Computed values

Within r²SCAN+rVV10, C13H9N4S3 (P-1, No. 2) is found to have an average partial charge on carbon by Bader partitioning of 0.25 e, an average partial charge on hydrogen by Bader partitioning of 0.07 e, an average partial charge on nitrogen by Bader partitioning of -1.32 e and an average partial charge on sulfur by Bader partitioning of 0.49 e.
Within r2SCAN, Sr2(OH)2IBr (Cm, No. 8) is found to have a NN O–H separation of 0.96 Å, a NN Sr–O separation of 2.45 Å, a NN H–I separation of 2.99 Å and a NN H–Br separation of 3.09 Å.
Pd4Pt4Te (I4/mmm, No. 139) was studied in r2SCAN, where its average partial charge on palladium by Bader partitioning equals 0.02 e, its average partial charge on platinum by Bader partitioning equals -0.18 e and its average partial charge on tellurium by Bader partitioning equals 0.63 e.
Cd6S5Se (P31m, No. 157) was studied in r²SCAN+D3(BJ), where its low-frequency dielectric constant equals 9.
Within HSE06+D3(BJ), 2H-NbS2 (under biaxial strain of +1.2% in the (0001) plane) is found to have a density of states N(E) averaged over approximately E_F ± 0.2 eV of 0.747 states/eV per atom, a strain energy per atom of 4.619 meV per atom and a mean biaxial stress (tension positive) of 3.148 GPa.
Ag4HfTe4 (I-42m, No. 121) was studied in r²SCAN and r²SCAN+rVV10, where its highest polar LO phonon frequency equals 195 cm^-1.
Within PBEsol, Fr2HfH6 (P-3m1) (remark: doubtful) is found to have a conduction-band effective mass of 0.88 m0.
Within HSE06 + SOC, ThOS (P4/nmm, No. 129) is found to have an electrical conductivity per relaxation time σ/τ of the undoped material at 900 K of 3.3e-05 ×10¹⁸ per Ω m s.
CrNp2S6 (P21/c, No. 14) was studied in r2SCAN, where its spontaneous magnetization equals 0.52 T and its spin polarization at the Fermi level equals 84 %.
La2PdAl6 (P-3m1) was studied in optB88-vdW, where its density of states N(E) averaged over approximately E_F ± 0.2 eV equals 0.598 states/eV per atom.
Within r2SCAN, the (311) face of MgAgAs-type ErPtSb (top layer a half-occupied layer of Er, then Pt, from the bulk band edges) (remark: 4f levels left out) is found to have a valence band maximum below the vacuum level of 3.6 eV.
Gd2AsO2 (I4/mmm, No. 139) was studied in r2SCAN, where its magnetization M equals 2.8 μB per atom.
Cu2TiAs2 (P-3m1) (on the lattice of Cu2HfAs2) was studied in r2SCAN, where its lowest ω_opt(Γ) (< 0 if imaginary) equals 82.63 cm^-1.
Within r2SCAN, TiIrGe (F-43m, No. 216) is found to have a lattice constant a of 5.922 Å, a mass per unit volume of 10.00 g cm⁻³ and a nearest-neighbor distance averaged over all atoms of 2.564 Å.
Within r2SCAN, CuVF6 (I4/mmm, No. 139) is found to have an average partial charge on copper by Bader partitioning of 1.52 e, an average partial charge on vanadium by Bader partitioning of 2.44 e and an average partial charge on fluorine by Bader partitioning of -0.66 e.
BaFeCl4 (I4122, No. 98) was studied in r²SCAN+U+rVV10, where its magnetization M equals 0.0 μB per atom.
Within HSE06, a defect pair of germanium at a substitutional site and germanium at a substitutional site (Ge_C–Ge_C) in cubic diamond (C) (remark: shallow levels aren't counted) is found to have a highest stable q of 1 e and a most negative thermodynamically stable charge state of 0 e.
Within r2SCAN, Mg2Rh3Ga5 (C2/c, No. 15) is found to have a number of electrons in occupied 4d states per Rh atom of 8.5, an occupied Rh 4d band center relative to the Fermi level of -2.82 eV, a number of electrons in occupied 4s states per Ga atom of 1.1, an occupied Ga 4s band center relative to the Fermi level of -6.98 eV, a number of electrons in occupied 4p states per Ga atom of 2.3 and an occupied Ga 4p band center relative to the Fermi level of -3.88 eV.
Within r²SCAN+rVV10, I4/mcm Cr5B3(001) on P4/nmm WO3(001) (remark: this method failed a lab check: work of separation) is found to have a work of interfacial separation of 3.18 J m-2.
A vacant aluminum site (Va_Al) in amorphous AlN (atomic ratio Al:N = 50:50) (avg. over sites) was studied in HSE06 (remark: this method missed its lab check in oxides; a learned potential made the glass; only 1 of 6 sites gave a value), where its -2 → -1 charge transition level above the valence band top, atoms fixed in the relaxed structure of charge state -2 equals 0.71 eV and its vertical (Franck–Condon) -2 → -1 transition level below the CBM equals 2.68 eV.
Within PET-OMAD-S (machine-learned potential), Sc3InN4 (I4/mmm) (+2% uniaxial strain along [001]) is found to have a volume per atom of 12 Å³/atom.
Cu2CdGeTeS3 (Cm) was studied in r2SCAN, where its volume per atom equals 22 Å³/atom.
Within r²SCAN+rVV10, BaLaPd2Sb2 (P-3m1, No. 164) is found to have a plasma frequency of 3.24 eV, an rms band velocity at the Fermi level of 6.34 ×10⁵ m/s, a ρλ of 30.8 ×10⁻¹⁶ Ω m², a lowest Drude plasma frequency of 0.49 eV, a largest principal value of ω_p of 3.95 eV and a ρλ along the most favorable axis of 20.7 ×10⁻¹⁶ Ω m².
Sn2Se3S (P-1, No. 2) was studied in HSE06, where its ε_∞ equals 7.48, its refractive index equals 2.73, its birefringence Δn equals 0.597, its sub-bandgap reflectance equals 0.216 and its electronic polarizability α_e equals 25.4 Å³ per formula unit.
Within HSE12s, Ti3NbMoSi3 (P4mm, No. 99) is found to have a density of states N(E) averaged over approximately E_F ± 0.2 eV of 0.474 states/eV per atom.
Eu2Co3RuSi4 (C222, No. 21) was studied in PBEsol, where its volume per atom equals 15 Å³/atom.
Within r²SCAN+rVV10, Heusler Co2ZnGe is found to have an E_f of -0.1 eV/atom.
LiPaSb2S6 (R3) was studied in r²SCAN + SOC, where its VB spin splitting equals 13 meV, its spin-splitting coefficient α_VB equals 0.25 eV Å, its SOC-induced conduction-band spin splitting equals 120 meV and its spin-splitting parameter α of the conduction band equals 0.63 eV Å.
MgLuCu2 (P4/mmm, No. 123) was studied in HSE06, where its density of states N(E) averaged over approximately E_F ± 0.2 eV equals 0.432 states/eV per atom, its Fermi velocity averaged over the Fermi surface equals 6.365 10⁵ m/s and its total energy with respect to the Fm-3m structure equals 26.96 meV per atom.
Within dielectric-dependent PBE0, amorphous Y0.7Sc0.3O1.09N0.27 on Ge (remark: a learned potential made the glass; this method failed its lab check) is found to have a theoretical forbidden gap width of the dielectric of 4.187 eV.
Within r2SCAN, PtGaS (P21, No. 4) is found to have a stiffness coefficient c44 of 55.8 GPa, a stiffness coefficient c55 of 64.7 GPa, a stiffness coefficient c66 of 63.3 GPa, a stiffness coefficient c15 of 11.8 GPa, a stiffness coefficient c25 of -17.3 GPa and a stiffness coefficient c35 of -12.9 GPa.
Within r²SCAN+SOC, the (11-20) face of Sr2PtAl (R3m, No. 160) (slab thickness = 10.8 Å) (remark: doubtful: it includes the strain energy of another functional's geometry) is found to have a specific surface energy of 0.7 J m-2.